hexagonal BaPdO$_3$ [P6$_3$22] was studied in GGA-PBEsol, where its calculated band gap E$_g$ equals 1.57 eV.
cubic PdCuAuIn [F$\bar{4}$3m] was studied in r²SCAN, where its L* (CIELAB colour) equals 80, its redness (a*) equals 12, its b* coordinate in CIELAB colour space equals 20 and its chroma in the CIE L*a*b* colour space equals 23.
Within r²SCAN, monoclinic K$_2$Os$_3$VO$_{12}$ [Cm] is found to have a Fermi-level DOS including spin-orbit effects of 0.27 per eV per atom and a cohesive energy with SOC of 5.11 eV per atom.
ScMgAg3 [Cmcm] was studied in r²SCAN, where its EFG V$_{zz}$ (Sc) equals 0.56 ×10²¹ V/m², its EFG asymmetry parameter η at the Sc site equals 0.35, its Sc quadrupolar coupling constant C$_Q$ (absolute value) equals 2.99 MHz, its highest ν$_{NQR}$(Sc) equals 0.632 MHz, its EFG V$_{zz}$ (Mg) equals 0.46 ×10²¹ V/m² and its EFG asymmetry parameter η at the Mg site equals 0.32.
cubic NbIrCuAl [F$\bar{4}$3m] (with the lattice vectors of NbCoCuAl) was studied in GGA-PBEsol, where its DOS near E$_F$ (about ±0.2 eV) equals 0.291 states/eV per atom and its average electron speed at the Fermi level equals 2.004 10⁵ m/s.
The (02-21) surface of Te [R-3] (ending in Te over Te and Te) was studied in r2SCAN+rVV10, where its mean in-plane tensile surface stress equals 0.4 N/m.
orthorhombic Y$_2$Ti$_3$O$_7$S$_2$ [Cmc2$_1$] was studied in evGW0 from r2SCAN, where its minimum direct band gap (evGW0) equals 3.14 eV.
In the lab, Cu2SiS3 (Cc) shows a thermal conductivity of 1.2 W/(m K) (low-temperature allotrope, polycrystal, 298 K). Within r²SCAN, monoclinic Cu$_2$SiS$_3$ (at a temperature of 300 K) is found to have a lattice thermal conductivity of 4.1 W/m-K, a lattice thermal conductivity κ$_{pure}$ of isotopically pure material of 4.1 W/m-K, a lattice thermal conductivity at a crystallite size of 100 nm of 1.9 W/m-K, a lattice contribution to the thermal diffusivity of 2.0 mm²/s, an isochoric heat capacity per unit volume of 2.07 MJ/(m³ K) and an anharmonic phonon linewidth as a percentage of phonon frequency (weighted by heat capacity) of 3.5.
rhombohedral PdZr$_3$S$_6$ [R$\bar{3}$] was studied in r²SCAN, where its average atomic basin volume of palladium from Bader analysis equals 16.8 Å^3, its average atomic basin volume of zirconium from Bader analysis equals 12.5 Å^3 and its average atomic basin volume of sulfur from Bader analysis equals 25.8 Å^3.
Within r2SCAN+U, trigonal SrMgVF$_6$ [P$\bar{3}$1c] is found to have a vanadium site moment of 2.28 Bohr magnetons.
an orthorhombic Au$_2$GeSb(100) slab [Pmmn] (film thickness 12.5 Å) was studied in rev-vdW-DF2, where its calculated band gap E$_g$ equals 0.00 eV.
Within r²SCAN, Sc3Zr3MnAs2 [P-62m] is found to have a scandium site moment of -0.21 Bohr magnetons, a zirconium site moment of -0.12 Bohr magnetons and a manganese site moment of 3.10 Bohr magnetons.
Within r²SCAN, trigonal CoPd$_2$CuSn$_4$ [P3m1] is found to have a formation energy of -0.20 eV per atom.
Within r²SCAN, monoclinic Mg$_3$Sc$_2$UN$_6$ [C2/m] is found to have an average volume per atom of 11.5 Å^3/atom.
Within r²SCAN, Bi2ZrF11 [Ibam] is found to have a reflectance at 450 nm of 5 %, a reflectance at 550 nm of 3 %, a reflectance at 633 nm of 5 % and a reflectance at 650 nm of 6 %.
orthorhombic CaAg$_3$F$_6$ [Cmmm] was studied in HSE, where its calculated band gap E$_g$ equals 1.53 eV.